Simulation summary

Task: estimate the Boltzmann equation in r²SCAN result for Cr₂Ba₃S₆ (R3̄c, No. 167) (remark: without scattering by spins).
Answer: lattice thermal conductivity anisotropy ratio κ_max/κ_min at 300 K (BTE, r2SCAN) 1.64, lattice contribution to the thermal conductivity along the least conducting axis at 300 K, calculated by solving the BTE with the r²SCAN functional 1.77 W m⁻¹ K⁻¹ and directionally averaged lattice contribution to the thermal conductivity at 300 K (DFT, r2SCAN) 2.15 W m⁻¹ K⁻¹